Pm-3m Ni3Ge(100) on Cmc21 Bi2GeO5(100); r²SCAN+rVV10; shortest interfacial contact distance: 1.86 Å; interface dipole potential step ΔV: 1.57 eV
MnPtS2 [R-3m], spins alternating (0001) planes; mBEEF; electronic density of states near the Fermi level (within about 0.4 eV): 0.463 states/eV per atom; max. atomic spin moment m_s: 2.142 μB
LiTaO₃ [R3c, rhombohedral], Sb interstitial migration, rhombohedral, net charge +5; DFT-HSE06; migration barrier within the (0 0 1) plane: 4.15 eV
Ga-jadeite (NaGaSi₂O₆); DFT-r2SCAN; Froehlich coupling parameter of the electron polaron: 1.93; electron polaron stabilization energy: 155 meV; electron polaron mass: 0.62 mₑ; α_h: 5.68; mean longitudinal optical phonon energy: 78 meV
RbYbO₂ [R3̄m, rhombohedral], T/K = 600; DFT-r2SCAN; frequency at 50% cumulative lattice thermal conductivity: 82 cm⁻¹; frequency at 90% cumulative lattice thermal conductivity: 154 cm⁻¹
Te₅₉Ga₂₇Se₁₄ glass; r²SCAN with HSE06's shift (remark: a learned potential made the glass); refractive index (1550 nm): 3.533
Ge9Si7 [Cm], neutral Si vacancy (site 1 of 7), 48-atom cell; DFT (LDA); theoretical energy gap between occupied and unoccupied states: 0.000 eV
Sr₃SiO₅ [P4/ncc, tetragonal]; DFT-HSE06; ion-clamped dielectric constant: 3.10; index of refraction: 1.76; birefringence: 0.007; reflectance in the transparent region below the gap: 0.076; clamped-ion polarisability: 12.8 Å³ per formula unit; vs experiment: refractive index = 1.795 (at 589 nm, greatest principal value)
BiInTe [Pnma, orthorhombic], Va_Te center; r²SCAN+rVV10, against HSE06's band edges; acceptor ionization energy: 0.62 eV; min(E_T − E_V, E_C − E_T) for the deepest defect level: 0.36 eV
Tb₃WO₆(BO₃) [P6₃, hexagonal], Be_B center, at the chemical potential limit most favorable to the defect; r²SCAN with HSE06 band edges; energy of defect formation with the Fermi level at the gap centre: 1.03 eV
Sc₄Ta₂C₃S₃ [C2/c, monoclinic]; DFT-r2SCAN; n(S 3p) per atom summed over filled states: 4.7; band center ε_3p − E_F of occupied S states: -4.74 eV
InAs₀.₇₅P₀.₂₅/InAs₀.₃₁₂₅P₀.₆₈₇₅ interface on a (001) In₀.₇₅Al₀.₂₅As substrate; HSE06+SOC; CBO (InAs₀.₃₁₂₅P₀.₆₈₇₅ − InAs₀.₇₅P₀.₂₅): 0.201 eV; VBO (InAs₀.₇₅P₀.₂₅ − InAs₀.₃₁₂₅P₀.₆₈₇₅): 0.204 eV; theoretical E_g(InAs₀.₇₅P₀.₂₅): 0.555 eV; theoretical E_g(InAs₀.₃₁₂₅P₀.₆₈₇₅): 0.960 eV